Simulation summary

formula; symmetry; theory; result
As3FSr6; Cmc21, #36; r2SCAN+rVV10; "unit cell volume 1316 Å³; number of atoms in the cell 40"
Br2CsI4Rb; R-3m, #166; r2SCAN+rVV10; "unit cell volume (hexagonal axes) 1009 Å³; number of formula units Z 3"